Calculated properties

Y2TiIn2 (Immm) was studied in PBEsol+DMFT, where its electronic heat capacity coefficient γ equals 22.460 mJ/(mol K²). trigonal MoTa2SiC4 (P3m1) was studied in PBEsol+DMFT, where its electronic heat capacity coefficient γ equals 10.840 mJ/(mol K²). an orthorhombic GaCo2Y2(100) slab (Cmmm) (3.7 Å film) was studied in PBEsol+DMFT, where its electronic heat capacity coefficient γ equals 20.355 mJ/(mol K²). Pd3Al (Pm-3m) (on the lattice of Pd3Sn) was studied in PBEsol+DMFT, where its electronic heat capacity coefficient γ equals 6.488 mJ/(mol K²). Within PBEsol+DMFT, TaRu3Co2 (P-6m2) is found to have an electronic heat capacity coefficient γ of 44.250 mJ/(mol K²). Within PBEsol+DMFT, rhombohedral GaV6N (R-3) is found to have an electronic heat capacity coefficient γ of 29.744 mJ/(mol K²). Within PBEsol+DMFT, Ni9Al2Si (P4/mmm) is found to have an electronic heat capacity coefficient γ of 47.38 mJ/(mol K²). Within PBEsol+DMFT, tetragonal Al4Mn4Si3Ge (I4mm) is found to have an electronic heat capacity coefficient γ of 165.8 mJ/(mol K²). hexagonal AuPdO2 (P6_3/mmc) was studied in PBEsol+DMFT, where its electronic heat capacity coefficient γ equals 10.136 mJ/(mol K²). Within PBEsol+DMFT, a cubic Co6BSn2(111) slab (Fm-3m) (12.9 Å film) is found to have an electronic heat capacity coefficient γ of 68.301 mJ/(mol K²). Within PBEsol+DMFT, SmNi2P2 (Fmmm) is found to have an electronic heat capacity coefficient γ of 4.490 mJ/(mol K²). Within PBEsol+DMFT, a Heusler AlCo2Ti(110) slab (8.1 Å film) is found to have an electronic heat capacity coefficient γ of 9.544 mJ/(mol K²). Within PBEsol+DMFT, tetragonal VCaNO2 (I4/mcm) (on the lattice of CaTaNO2) is found to have an electronic heat capacity coefficient γ of 0.795 mJ/(mol K²). a tetragonal TlFe2S2(100) slab (I4/mmm) (3.6 Å film) was studied in PBEsol+DMFT, where its electronic heat capacity coefficient γ equals 38.220 mJ/(mol K²). cubic CoCr3 (Pm-3n) (+1.6% uniaxial strain along [001], other dimensions held) was studied in PBEsol+DMFT, where its electronic heat capacity coefficient γ equals 27.540 mJ/(mol K²). Within PBEsol+DMFT, tetragonal NiRu3 (I4/mmm) (at 2 GPa) is found to have an electronic heat capacity coefficient γ of 17.428 mJ/(mol K²).